Compound; Symmetry; Method; Remark; Result
Al2O3; Pna21; GGA-PBE; doubtful; hole effective mass m_h* harmonically averaged over directions 5.031 mₑ
Er3LaO3N2; Cmcm; GGA-PBE; -; mass per unit volume 8.99 g/cm^3